[DFT-r2SCAN] B4Fe4ThY (space group P4/mmm, no. 123), treated as non-magnetic: V/N = 12.6 Å³/atom
[DFT-r2SCAN] O5SiSrTi (space group C2/c, no. 15): V/N = 12.2 Å³/atom
[DFT-r2SCAN] Y2Cu3Zn4 (space group Fmmm): V/N = 16.6 Å³/atom
[DFT-r2SCAN] V3W3Al (space group P-1): V/N = 14.7 Å³/atom
[DFT-r2SCAN] Na2S3SeSnZn (space group Cm, no. 8): V/N = 25.6 Å³/atom
[DFT-r2SCAN] ScFeB2 (space group Pnma): V/N = 10.2 Å³/atom
[DFT-r2SCAN] AcHgO3Rb (space group P21/m, no. 11): V/N = 23.0 Å³/atom
[DFT-r2SCAN] Fe6IrRh2Au3 (space group C2/m): V/N = 14.1 Å³/atom